Simulation summary

According to r2SCAN, Sr3Pt4As4 (Immm) has an unscreened plasma frequency of 3.45 eV, a root-mean-square Fermi velocity of 6.02 ×10⁵ m/s, a product of resistivity and mean free path of 26.7 ×10⁻¹⁶ Ω m², a lowest free-carrier plasma energy of 2.41 eV, a max. plasma freq. of 4.34 eV and a product of resistivity and electron mean free path along the most favourable axis of 19.0 ×10⁻¹⁶ Ω m².
According to r2SCAN, MoCr2Si6 (C222) (at 300 kelvin) has a lattice thermal conductivity κL of an individual 100 nm crystallite along the a axis of 11 W/(m K), a b-axis κph within one 100 nm crystallite of 12 W/(m K) and a grain-interior phonon thermal conductivity parallel to c at 100 nm grain size of 14 W/(m K).
According to EAM (force field), Au2Ag3 (Immm) has a B0 of 126 GPa.
At the PBEsol level, Hf2Re3Fe (R-3m) shows a formation energy from the elements of -0.36 eV per atom.
According to HSE06, Zr2TiGeO8 (Imm2) has an average volume per atom of 11.3 Å3/atom.
According to r2SCAN + SOC, positive charge carriers (holes) in delafossite PrCuO2 has a Seebeck coefficient (1e+18 cm⁻³ doping, 900 K) of 911 μV/K, a Seebeck coefficient (1e+19 cm⁻³ doping, 900 K) of 713 μV/K, a Seebeck coefficient (1e+20 cm⁻³ doping, 900 K) of 515 μV/K and a Seebeck coefficient (1e+21 cm⁻³ doping, 900 K) of 319 μV/K.
According to r2SCAN, Co2GeSi (P21) has a Co 3d partial density of states at the Fermi level per eV per Co atom of 0.32, a Ge 4s partial density of states at the Fermi level per eV per Ge atom of 0.008, a Ge 4p partial density of states at the Fermi level per eV per Ge atom of 0.041 and a Si 3p partial density of states at the Fermi level per eV per Si atom of 0.040.
At the r2SCAN+rVV10 level, CaLaY2Bi4 (P2/m) shows a calculated Eg (with SOC) of 0.00 eV.
According to r2SCAN, TiMo4Cr (C2/m) has an average volume per atom of 15.0 Å3/atom.
According to r2SCAN+rVV10 shifted to the HSE06 gap, Fr2LiGdCl6 (Fm-3m) has a direct absorption edge (α = 10 μm⁻¹) of 7.33 eV, an α_direct at λ = 589 nm of 0.00 per μm and an ideal PCE at 0.5 μm absorber thickness (direct transitions only) of 0.0 %.
According to r2SCAN, SrMg3Rh (Pm-3m) has a bare conduction-electron plasma energy Ep of 4.64 eV, an energy of the lowest plasmon mode of 9.34 eV, a solar energy absorption of an opaque layer of 49 %, a visible light transmittance of a 10 nm film of 35 % and a ⟨ε2^inter⟩ (800–2500 nm) of 7.2.
According to LDA, KCdCrBr6 (P312) (-1% biaxial strain in the (0001) plane) has a calculated energy band gap of 1.42 eV.